At the r2SCAN level, AgScF5 (Immm) shows a unit cell volume of 213.9 Å³ and a number of atoms in the cell of 14.

According to PET-OMat-S (machine-learned potential), SnGeSiN4 (P21/m, no. 11) has a cell volume of 186.5 Å³ and a number of formula units Z of 2.

According to r2SCAN, Zr6AlGe (P4/mbm, no. 127) has a unit cell volume of 1362 Å³, a number of atoms in the cell of 64 and a volume per atom of 21.28 Å³.

According to SevenNet-0 (machine-learned potential), zirconium monocarbide (P6/mmm, no. 191) has a unit cell volume of 79.50 Å³ and a number of formula units Z of 3.

According to r2SCAN, LiSi2N3 (Cmc21) has a cell volume (Z = 4) of 232.6 Å³ and a volume per atom of 9.690 Å³.

At the PW91+U level, HgMnSeTe (P3m1) shows a unit cell volume of 127.4 Å³ and a number of formula units Z of 1.

According to PBEsol, Ti3Mo3IrCu (R3, no. 146) has a unit-cell volume (hexagonal axes) of 354.5 Å³ and a number of formula units Z of 3.

At the rev-vdW-DF2 level, BiSn5Se6 (Amm2) shows a unit cell volume of 648.0 Å³, a number of formula units Z of 2 and a volume per atom of 27.00 Å³.

At the PBEsol level, In3PAs2 (P3m1) shows a conventional cell volume (6 atoms) of 162.7 Å³.

According to r2SCAN, TiTaSi2 (Pmc21, no. 26) has a unit cell volume of 119.2 Å³ and a number of formula units Z of 2.

According to r2SCAN, Sr6ScAl(BO3)6 (R-3, no. 148) has a unit cell volume (hexagonal axes) of 1130 Å³ and a number of atoms in the cell of 96.

According to r2SCAN, TiPdIn2 (Cmcm, no. 63) has a volume of the unit cell (Z = 4) of 312.8 Å³.